Computed values

DFT-r2SCAN run on Nb4C2BiS in P-6m2, #187 finished: electrons per atom (filled shells, Bi 6p) = 3.3, band centre from the Fermi level (filled shells, Bi 6p) = -3.81 eV, electrons per atom (filled shells, S 3p) = 4.5, band centre from the Fermi level (filled shells, S 3p) = -5.82 eV
BLYP run on Zr2PtNi3In2 in P-4m2, #115 finished: formation energy = -0.5 eV per atom
DFT-r2SCAN run on Sc3Pd4Sn in P4/mmm finished: nearest neighbours (Sc–Pd) = 2.81 Å, nearest neighbours (Pd–Sn) = 2.88 Å
rev-vdW-DF2 run on La4SbAs3 in Pm-3m, #221 (remark: doubtful: it includes the strain energy of another functional's geometry) finished: formation energy = -1.5 eV per atom
DFT-r2SCAN run on Ni2Au2In in Imma, #74 finished: states at Fermi level with spin-orbit coupling = 0.48 per eV per atom
DFT-r2SCAN run on MgGaAlO4 in P4122, #91 finished: field gradient Vzz (Mg) = 0.41 ×10²¹ V/m², field gradient's asymmetry (Mg) = 0.48, quadrupole coupling size (Mg) = 1.97 MHz, highest NQR line (Mg) = 0.568 MHz, field gradient Vzz (Ga) = 1.27 ×10²¹ V/m², field gradient's asymmetry (Ga) = 0.61
DFT-r2SCAN run on La5InS8 in I-4, #82 finished: highest polar longitudinal frequency = 296 cm-1
DFT-HSE06 run on KMgCrBr6 in P-31c, #163 finished: computed least direct gap = 3.30 eV
r2SCAN+rVV10 with HSE06 band edges run on GeSe2 in Fdd2, Al on Ge's site, site 8a at 0 0 0 (remark: further charges may be stable) finished: transition level above valence band (0/-1) = 0.76 eV, transition level below conduction band (0/-1) = 1.72 eV
DFT-PBEsol run on γ′-TiCo3, +1.5% isotropic strain within the (001) plane finished: magnetic moment = 0.6 μB per atom
vdW-DF2 run on Y2SiAlC in P4/mmm, #123 finished: volume = 20 Å³ per atom
DD-RSH-CAM run on Pr2(HPO3)3·H2O in P21/c, #14, substitutional Mg on the Pr site (Mg_{Pr}), Wyckoff 4e, x = 0.32, y = 0.08, z = 0.27 (remark: further charges may be stable; 4f levels left out) finished: transition level above valence band (0/-1) = 2.37 eV, transition level below conduction band (0/-1) = 7.45 eV
r2SCAN+rVV10 run on P-3m1 TiTe2(0001) on I-42d CuInS2(101) finished: shortest distance across = 2.63 Å, interface dipole = -0.152 eV
r2SCAN+rVV10 run on Cmcm AgCuS(110) on I4/mmm SrO2(001), fit 2 finished: work of separation = 0.384 J/m², shortest distance across = 1.97 Å, interface dipole = 1.22 eV
DFT-HSE06 run on anatase (titanium dioxide), Mg–vacancy defect pair (Mg_{Ti}–Va_{O}) finished: metastable transition level above valence band (+1/0) = 0.84 eV, metastable transition level below conduction band (+1/0) = 2.81 eV
DFT-HSE06 run on NbZrTa2Ge2 in I4mm, #107 finished: volume = 18 Å³ per atom